TaV2Ge6 in C222 by r2SCAN -> energy above hull 92 meV/atom, cohesive energy 4.65 eV/atom, states at Fermi level 0.38 per eV per atom, unenhanced Sommerfeld coefficient 8.01 mJ/(mol K²), density 8.82 g/cm³, formation energy with spin-orbit coupling -0.140 eV/atom
Ca₁₂Ni₆In in Im3̄ by r2SCAN -> energy above hull 78 meV/atom, cohesive energy 3.00 eV/atom, states at Fermi level 0.49 per eV per atom, unenhanced Sommerfeld coefficient 21.7 mJ/(mol K²), density 3.07 g/cm³
Ti₅Ir₆In in Cmmm by r2SCAN -> energy above hull 37 meV/atom, cohesive energy 6.56 eV/atom, states at Fermi level 0.57 per eV per atom, unenhanced Sommerfeld coefficient 16.1 mJ/(mol K²), density 13.73 g/cm³, formation energy with spin-orbit coupling -0.830 eV/atom
Y6BiTe5 in C2/m by r2SCAN+rVV10 -> energy above hull 25 meV/atom, cohesive energy 4.91 eV/atom, states at Fermi level 0.51 per eV per atom, unenhanced Sommerfeld coefficient 14.5 mJ/(mol K²), density 6.52 g/cm³, formation energy with spin-orbit coupling -1.473 eV/atom
CoIr3 in Cmmm by r2SCAN -> energy above hull 21 meV/atom, cohesive energy 6.50 eV/atom, states at Fermi level 0.93 per eV per atom, unenhanced Sommerfeld coefficient 8.76 mJ/(mol K²), density 19.42 g/cm³, formation energy with spin-orbit coupling 0.011 eV/atom
CsRb₂PuI₈ in P2/m by r2SCAN+rVV10 -> energy above hull 24 meV/atom, cohesive energy 2.85 eV/atom, states at Fermi level 0.34 per eV per atom, unenhanced Sommerfeld coefficient 9.7 mJ/(mol K²), density 4.98 g/cm³, formation energy with spin-orbit coupling -1.365 eV/atom
ScMn3B2 in P6/mmm by r2SCAN -> energy above hull 92 meV/atom, cohesive energy 4.71 eV/atom, states at Fermi level 0.47 per eV per atom, unenhanced Sommerfeld coefficient 6.66 mJ/(mol K²), density 5.61 g/cm³
Ca₂FePtO₆ in P2₁/c by r2SCAN+U -> energy above hull 21 meV/atom, states at Fermi level 0.50 per eV per atom, unenhanced Sommerfeld coefficient 11.8 mJ/(mol K²), density 6.23 g/cm³, formation energy with spin-orbit coupling -2.064 eV/atom
Sc₃Sn₅ in Fddd by r2SCAN -> energy above hull 144 meV/atom, cohesive energy 3.93 eV/atom, states at Fermi level 0.45 per eV per atom, unenhanced Sommerfeld coefficient 8.48 mJ/(mol K²), density 6.14 g/cm³, formation energy with spin-orbit coupling -0.386 eV/atom
ReGa₃ in P4₂/mnm by r2SCAN -> energy above hull 40 meV/atom, cohesive energy 4.11 eV/atom, states at Fermi level 0.53 per eV per atom, unenhanced Sommerfeld coefficient 4.96 mJ/(mol K²), density 8.92 g/cm³, formation energy with spin-orbit coupling -0.082 eV/atom
Mg3Pd in P63/mmc by r2SCAN -> energy above hull 26 meV/atom, cohesive energy 2.70 eV/atom, states at Fermi level 0.46 per eV per atom, unenhanced Sommerfeld coefficient 4.32 mJ/(mol K²), density 3.84 g/cm³
Mg5In in Cmmm by r2SCAN -> energy above hull 10 meV/atom, cohesive energy 1.89 eV/atom, states at Fermi level 0.39 per eV per atom, unenhanced Sommerfeld coefficient 5.52 mJ/(mol K²), density 2.92 g/cm³